Computed values

GaI3NaTl [P21/m] by r2SCAN+rVV10 => electrons per atom (filled shells, I 5p) 5.3, band centre from the valence band top (filled shells, I 5p) -2.31 eV
Au2PdPt [R3m] by r2SCAN => electrons per atom (filled shells, Pd 4d) 9.4, band centre from the Fermi level (filled shells, Pd 4d) -2.13 eV, electrons per atom (filled shells, Pt 5d) 9.0, band centre from the Fermi level (filled shells, Pt 5d) -2.65 eV, electrons per atom (filled shells, Au 5d) 9.7, band centre from the Fermi level (filled shells, Au 5d) -4.08 eV
Ti6PtSb [Pm-3] by r2SCAN => electrons per atom (filled shells, Sb 5p) 3.8, band centre from the Fermi level (filled shells, Sb 5p) -4.16 eV
SrIn5Al [P4/mmm] by r2SCAN => electrons per atom (filled shells, In 5s) 1.3, band centre from the Fermi level (filled shells, In 5s) -4.93 eV, electrons per atom (filled shells, In 5p) 1.9, band centre from the Fermi level (filled shells, In 5p) -2.84 eV, electrons per atom (filled shells, Al 3p) 2.2, band centre from the Fermi level (filled shells, Al 3p) -4.04 eV
FeMoNbTa [F-43m] by r2SCAN => electrons per atom (filled shells, Fe 3d) 6.8, band centre from the Fermi level (filled shells, Fe 3d) -2.01 eV
Fe8Nb3Sc [R3m] by r2SCAN => electrons per atom (filled shells, Sc 3d) 1.9, band centre from the Fermi level (filled shells, Sc 3d) -2.13 eV, electrons per atom (filled shells, Nb 4d) 4.4, band centre from the Fermi level (filled shells, Nb 4d) -2.29 eV, electrons per atom (filled shells, Fe 3d) 6.7, band centre from the Fermi level (filled shells, Fe 3d) -2.60 eV
Au2BiY5 [I4/mcm] by r2SCAN => electrons per atom (filled shells, Bi 6p) 3.9, band centre from the Fermi level (filled shells, Bi 6p) -2.91 eV
Ru6Ga5Ge [Cmmm] by r2SCAN => electrons per atom (filled shells, Ru 4d) 7.5, band centre from the Fermi level (filled shells, Ru 4d) -2.15 eV, electrons per atom (filled shells, Ga 4s) 0.9, band centre from the Fermi level (filled shells, Ga 4s) -7.56 eV, electrons per atom (filled shells, Ga 4p) 2.0, band centre from the Fermi level (filled shells, Ga 4p) -4.08 eV
MnPd3 [I4/mmm] by r2SCAN => electrons per atom (filled shells, Mn 3d) 5.4, band centre from the Fermi level (filled shells, Mn 3d) -3.12 eV, electrons per atom (filled shells, Pd 4d) 9.4, band centre from the Fermi level (filled shells, Pd 4d) -2.68 eV
BiZr2 [I4/mmm] by r2SCAN => electrons per atom (filled shells, Zr 4d) 3.2, band centre from the Fermi level (filled shells, Zr 4d) -1.70 eV, electrons per atom (filled shells, Bi 6s) 1.5, band centre from the Fermi level (filled shells, Bi 6s) -11.91 eV, electrons per atom (filled shells, Bi 6p) 3.6, band centre from the Fermi level (filled shells, Bi 6p) -3.68 eV
Cd(H2PO3)2·H2O [P-1] by r2SCAN+rVV10 => electrons per atom (filled shells, Cd 4d) 10, band centre from the valence band top (filled shells, Cd 4d) -5.35 eV, electrons per atom (filled shells, H 1s) 0.6, band centre from the valence band top (filled shells, H 1s) -5.00 eV, electrons per atom (filled shells, P 3p) 1.5, band centre from the valence band top (filled shells, P 3p) -5.07 eV
SrAl2Te2Se2 [Cccm] by r2SCAN+rVV10 => electrons per atom (filled shells, Al 3p) 1.7, electrons per atom (filled shells, Te 5s) 1.7, band centre from the valence band top (filled shells, Te 5s) -10.41 eV, electrons per atom (filled shells, Te 5p) 4.7, band centre from the valence band top (filled shells, Te 5p) -1.79 eV, electrons per atom (filled shells, Se 4p) 4.8